Computed values

1. tetragonal CsKI2Cl2 (I4mm): r2SCAN+rVV10 ΔE_f -1.50 eV per atom
2. monoclinic FeRe2O8 (ferrous perrhenate) (C2/m): r2SCAN+rVV10 ΔE_f -1.71 eV per atom
3. Cs2ZnPdF6 (Fm-3m): r²SCAN ΔE_f -2.44 eV per atom
4. tetragonal Zr2NiSi2 (I4/mmm): r²SCAN ΔE_f -0.26 eV per atom
5. hexagonal Sr3PtZn2Ge3 (P-6m2): r2SCAN+rVV10 ΔE_f -0.70 eV per atom
6. cubic Sc2NiAl (Fm-3m): r²SCAN ΔE_f -0.41 eV per atom
7. cubic bismuth fluoride: r2SCAN+rVV10 ΔE_f -2.47 eV per atom [measured: formation enthalpy -904 kJ/mol (cubic)]
8. tetragonal SnBrF3 (P4/mbm): r2SCAN+rVV10 ΔE_f -2.15 eV per atom
9. LiCuCr2S4 (Imma): r²SCAN ΔE_f -1.02 eV per atom
10. sphalerite (zinc(II) sulfide): r2SCAN+rVV10 ΔE_f -0.97 eV per atom [measured: formation enthalpy -205 kJ/mol (zincblende, 298 K)]
11. NaLiCu2O2 (Imm2): r²SCAN ΔE_f -1.16 eV per atom
12. rhombohedral YAlO3 (yttrium monoaluminate) (R-3c): r2SCAN+rVV10 ΔE_f -3.69 eV per atom [measured: YAlO3 (perovskite, Pnma): formation enthalpy -1813.4 kJ/mol (298 K)]
13. triclinic Li4AuCl5 (P-1): r2SCANh ΔE_f -1.71 eV per atom
14. MgZrS2 (P4/mmm): PBEsol ΔE_f -1.38 eV per atom
15. K6MnS4 (P63mc): r2SCAN+rVV10 ΔE_f -1.32 eV per atom
16. orthorhombic SrZn2 (Imma): PBE ΔE_f -0.24 eV per atom